Simulation summary

formula & space group & theory & result \\
\hline
TiW (111) [bcc (111)]/GeSb$_2$Te$_4$ (0001) interface & - & r2SCAN+rVV10 & shortest film–substrate distance 2.75 Å \\
Ca$_4$PdAgAu$_2$ & R$\bar{3}$m & DFT (r2SCAN) & reflectance (λ = 450 nm) 51 %; reflectance (λ = 550 nm) 63 %; reflectance (λ = 633 nm) 65 %; reflectance (λ = 650 nm) 65 % \\